Compound & Space group & Method & Result \\
\hline
Mg4Cu4AsP3 & I4mm & rMS-RPBEl & unit-cell volume 373.1 Å³; number of formula units Z 2; volume per atom 15.55 Å³ \\
silicon-XII & - & DFT-r2SCAN & unit cell volume (hexagonal axes, 24 atoms) 435.3 Å³ \\
SrCdAsH & P3m1 & DFT-r2SCAN & conventional cell volume (4 atoms) 85.68 Å³ \\
Pt2AgS3 & P-3m1 & DFT-r2SCAN & unit cell volume 224.8 Å³; number of atoms in the cell 12; volume per atom 18.73 Å³ \\